Calculated properties

At the r2SCAN+U level, a (001)-oriented surface of α-iron(II) sulfate (terminated by a half layer of Fe, with O beneath) shows a surface formation energy of 0.74 J/m^2.
At the HSE06 with spin–orbit coupling level, electrons as charge carriers in hexagonal Zn2Mo3O8 in P6_3mc, #186 (remark: The electrons are so heavy that they may hop rather than move in bands, which the calculation assumes) shows a S (300 K, doping 1e+18 cm⁻³) of -793 μV K⁻¹, a S (300 K, doping 1e+19 cm⁻³) of -595 μV K⁻¹, a S (300 K, doping 1e+20 cm⁻³) of -396 μV K⁻¹ and a S (300 K, doping 1e+21 cm⁻³) of -196 μV K⁻¹.